Sr2Bi2O2Se3 in C2/m by BSE on r2SCAN -> linear dichroism of the O K edge 4.00 Mb, depth of the O K edge's first peak under the conduction band by the Bethe-Salpeter equation 0.1 eV
BiNOF6 in R3 by BSE on r2SCAN -> linear dichroism of the O K edge 15.78 Mb, depth of the O K edge's first peak under the conduction band by the Bethe-Salpeter equation 8.2 eV